Calculations on Rb3SrZn2F9 in P-3m1 with r²SCAN yield a CBM effective mass of 0.50 m_e.
With PBEsol, we obtain for Sb3As5O14 in P-1 a CBM effective mass of 1.19 m_e.
Calculations on ScNbO4 in C2/m with r²SCAN yield a CBM effective mass of 1.10 m_e.
Calculations on LuInSi2O7 in C2 with LDA yield a CBM effective mass of 0.45 m_e.
Calculations on Li3BiMg2O6 in C2/m with r²SCAN yield a CBM effective mass of 0.67 m_e.
With PBEsol, we obtain for ZnAl2O4 spinel ([001]–[110] shear strain: +4.5%) a CBM effective mass of 0.34 m_e.
Calculations on Ba3Zn5In2O11 in F-43m with r²SCAN yield a CBM effective mass of 0.29 m_e.
Calculations on Sr2OTe in P4/nmm with r²SCAN+rVV10 yield a CBM effective mass of 0.37 m_e.
Calculations on Au6TaNbS8 in P-4m2 with r²SCAN+D3(BJ) yield a CBM effective mass of 0.24 m_e.
Calculations on Sr2Ir3O8 in C2/m with r²SCAN yield a CBM effective mass of 2.70 m_e.
With r²SCAN+rVV10, we obtain for C13H10ClNO in P-1 a CBM effective mass of 6.00 m_e.
Calculations on In2GaAl2As5 in I-4m2 with r²SCAN yield a CBM effective mass of 0.07 m_e.